Simulation summary

LiYW2O8 (P2) by r2SCAN -> unit cell volume 148.0 Å³, number of formula units Z 1, volume per atom 12.33 Å³
Ti2Co (I4/mcm) by PBEsol -> unit cell volume 172.1 Å³, number of atoms in the cell 12
Cd2SiO4 (R-3) by r2SCAN -> unit cell volume (hexagonal axes) 1790 Å³, number of atoms in the cell 126, volume per atom 14.21 Å³
RaPdP (P-6m2) by r2SCAN -> unit cell volume (3 atoms) 77.34 Å³
HfZrTa2Si4 (Pm) by PBE -> unit cell volume (8 atoms) 131.4 Å³
Rb2FeF6 (I4/mmm) by r2SCAN+U -> unit cell volume 306.7 Å³, number of atoms in the cell 18
Tb2Mo2Fe15 (R-3m) by r2SCAN -> unit cell volume (hexagonal axes, Z = 3) 803.7 Å³
BaBi2O4 (C2/m) by r2SCAN -> unit cell volume (28 atoms) 602.6 Å³
CdZnTe2 (R3m) by PET-OMat-S (machine-learned potential) -> unit cell volume (hexagonal axes) 394.7 Å³, number of formula units Z 3, volume per atom 32.89 Å³
CaCrCl5 (C2/c) by PET-OMat-S (machine-learned potential) -> unit cell volume (Z = 4) 720.0 Å³, volume per atom 25.71 Å³
Zn5Se4Te (Imm2) by r2SCAN -> unit cell volume 476.6 Å³, number of formula units Z 2
ScFeRuCP (Cmc21) by PET-OMat-S (machine-learned potential) -> unit cell volume (Z = 4) 257.1 Å³
Nb2AsP (Cm) by PBEsol -> unit cell volume (16 atoms) 261.3 Å³, volume per atom 16.33 Å³
SrPtGe3 (I4mm) by r2SCAN -> unit cell volume 206.1 Å³, number of atoms in the cell 10, volume per atom 20.61 Å³
Bi4Se4I3Cl (Cm) by rVV10 -> unit cell volume 826.1 Å³, number of formula units Z 2, volume per atom 34.42 Å³
Li2VCl4 (Cmmm) by r2SCAN -> unit cell volume 269.6 Å³, number of atoms in the cell 14
Cu2AlGe2Si2BAs8 (P-4) by HSE06 -> unit cell volume (16 atoms) 326.4 Å³, volume per atom 20.40 Å³
Pb3Zn2Te5 (C2/m) by PBEsol -> unit cell volume 577.5 Å³, number of formula units Z 2, volume per atom 28.88 Å³
Fe2Ta2Te5Se (Pm) by r2SCAN+D3(BJ) -> unit cell volume (10 atoms) 252.5 Å³
rock-salt HfN by PBEsol -> unit cell volume (8 atoms) 90.94 Å³
Ga3Al3Sb2N4 (Cm) by PET-OMat-S (machine-learned potential) -> unit cell volume 371.8 Å³, number of formula units Z 2
Cd2HgSe3 (Cm) by PBEsol -> unit cell volume 340.4 Å³, number of formula units Z 2
Mg3Hg2Se5 (I-4m2) by HSE06 -> unit cell volume (20 atoms) 551.7 Å³
RuSbS (P21/c) by r2SCAN -> unit cell volume 222.0 Å³, number of atoms in the cell 12, volume per atom 18.50 Å³